With DFT-PBEsol, we obtain for Sn2Te3 in P1 a unit-cell volume (10 atoms) of 308.4 Å³.
Calculations on LiScSi in F-43m with DFT-r2SCAN yield a cell volume V of 246.6 Å³ and a number of formula units Z of 4.
Calculations on W4Ni in Fmmm with DFT-PBEsol yield a unit cell volume (Z = 4) of 294.0 Å³.
Calculations on krypton in Fm-3m with r2SCAN+rVV10 yield a volume of the unit cell of 173.8 Å³ and a number of atoms in the cell of 4.
Calculations on TaNbMo4 in P-3m1 with SCAN+rVV10 yield a unit cell volume (6 atoms) of 96.68 Å³.
With DFT-r2SCAN, we obtain for copper dialuminide in P4/mmm a volume of the unit cell (3 atoms) of 47.64 Å³ and a volume per atom of 15.88 Å³.
With N12, we obtain for SrAgAsO4 in Cmcm a unit cell volume of 421.4 Å³ and a number of formula units Z of 4.
With DFT (LDA), we obtain for MgCdGe2O6 in R3 a cell volume (hexagonal axes) of 307.7 Å³ and a number of formula units Z of 3.
With WC, we obtain for LaHfBiO6 in P312 a cell volume V (9 atoms) of 135.3 Å³ and a volume per atom of 15.03 Å³.
With SevenNet-0 (machine-learned potential), we obtain for SnPbZr6O8F12 in F-43m a unit cell volume (112 atoms) of 1355 Å³.
Calculations on Y2Ge3Cl in Cmcm with r2SCAN+rVV10 yield a cell volume V (Z = 4) of 507.4 Å³.
Calculations on MgTaCu2 in P4/mmm with DFT-r2SCAN yield a unit cell volume (4 atoms) of 59.47 Å³.